Simulation summary

- zirconia (Pnma, orthorhombic): PET-OMat-S+D3(BJ) (machine-learned potential) volume of the conventional unit cell 141.8 Å³, number of formula units Z 4
- PtNiS4 (C2/m): rVV10 volume of the conventional unit cell (Z = 2) 212.0 Å³
- LaPtAs (P-6m2, hexagonal): r2SCAN volume of the conventional unit cell 67.74 Å³, number of atoms in the cell 3, volume per atom 22.58 Å³
- Cr3N2 (R-3m): HSE06 (remark: doubtful) volume of the conventional unit cell (hexagonal axes, 15 atoms) 159.0 Å³